Computed values

With r2SCAN shifted to the HSE06 gap, we obtain for henmilite (Ca2Cu[B(OH)4]2(OH)4) (P-1, triclinic) a refractive index n (λ → ∞) of 1.57, a high-frequency relative permittivity of 2.46, an index of refraction at 589 nm of 1.58, a long-wavelength Δn of 0.047, an optical anisotropy Δn (589 nm) of 0.051 and an Abbe number of 69. In experiments on it, the refractive index is 1.615 (henmilite, at 589 nm, greatest principal value).